Sr2TiTaO6 (space group P4/mmm)
functional: PBE
conventional cell volume (Z = 1): 129.2 Å³

CdZnSnO₄ (space group Pmma, No. 51)
functional: PBE
conventional cell volume (Z = 2): 186.8 Å³

Nb₂IrSi₂ (space group P4/mbm, No. 127)
functional: r2SCAN
volume of the unit cell: 151.1 Å³
number of formula units Z: 2

Nb₃WS₃Se₄Te (space group Cm, No. 8)
functional: r2SCAN+D3(BJ)
unit-cell volume: 515.0 Å³
number of atoms in the cell: 24

thallous oxide (Tl₂O) (space group R3̄m, No. 166)
functional: r2SCAN+rVV10
cell volume V (hexagonal axes, Z = 6): 407.0 Å³

YScTaNbO8 (space group P2)
functional: MACE-MPA-0 (machine-learned potential)
conventional cell volume (12 atoms): 151.6 Å³

Er(OH)₂Cl (space group P2₁/m, No. 11)
functional: r2SCAN+rVV10
volume of the conventional unit cell (Z = 2): 136.1 Å³
volume per atom: 11.34 Å³

Ga₅YN₆ (space group P3m1, No. 156)
functional: PBE
cell volume V (Z = 1): 153.3 Å³

YSnGe (space group Cmcm, No. 63)
functional: MACE-MPA-0 (machine-learned potential)
conventional cell volume: 288.5 Å³
number of atoms in the cell: 12

Na₂SrGeSb₂(PO₄)₆ (space group C2/c, No. 15)
functional: PBEsol
volume of the conventional unit cell (Z = 4): 1852 Å³

MoReSe₄ (space group Pmmn, No. 59)
functional: rVV10
unit-cell volume: 254.1 Å³
number of formula units Z: 2

CoAlGe (space group P42/mmc)
functional: r2SCAN
cell volume V: 86.42 Å³
number of atoms in the cell: 6

Fe2PtNi (space group P2/m)
functional: MACE-MPA-0 (machine-learned potential)
unit cell volume (4 atoms): 51.53 Å³

In₄P₂AsSb (space group I4̄, No. 82)
functional: r2SCAN
cell volume (16 atoms): 457.1 Å³

RbLiSn₂ (space group R3̄m, No. 166)
functional: r2SCAN+rVV10
unit cell volume (hexagonal axes): 389.4 Å³
number of formula units Z: 3
volume per atom: 32.45 Å³

Ni₃MnO₄ (space group Cmmm, No. 65)
functional: HSE06
cell volume: 152.0 Å³
number of atoms in the cell: 16